Computed values

DFT (PBEsol) predicts that ZnAl₂Te₄ (I-4, No. 82) has a volume of the conventional unit cell of 418.6 Å³ and a number of formula units Z of 2.
r2SCAN+rVV10 predicts that MnAuNbS₄ (Imma, No. 74) has a conventional cell volume (28 atoms) of 551.9 Å³.
r2SCAN+rVV10 predicts that Ag₂ZnPbS₄ (I-4, No. 82) has a unit cell volume of 373.4 Å³ and a number of formula units Z of 2.
DFT (PBEsol) gives Cd₂SnSe₃S (Cc, No. 9) a unit cell volume (28 atoms) of 771.0 Å³.